{"formula": "BF₃", "sg": "#14", "experiment": "BF3 (phase not stated): density = 1.87 g/cm³ (143 K, solid, relative density)", "xc": "r2SCAN+rVV10", "shear modulus G [GPa]": 4.9, "Young's modulus [GPa]": 12.7, "transverse contraction ratio": 0.31, "ρ_calc [g cm⁻³]": 2.25, "bulk modulus −V(∂P/∂V) [GPa]": 10.8, "universal anisotropy index (5G_V/G_R + K_V/K_R − 6)": 10}
{"formula": "SrNi2Cu", "sg": "R3m", "xc": "r²SCAN", "shear modulus G [GPa]": 33.6, "Young's modulus [GPa]": 87.7, "transverse contraction ratio": 0.31, "ρ_calc [g cm⁻³]": 6.04, "bulk modulus −V(∂P/∂V) [GPa]": 72.3, "universal anisotropy index (5G_V/G_R + K_V/K_R − 6)": 3.8}